DFT results

TaNb3PN3 (Cm, monoclinic) was studied in HSE, where its energy of mixing from TaNb3P4 and TaNb3N4 in the Cm structure equals 206.7 meV/atom.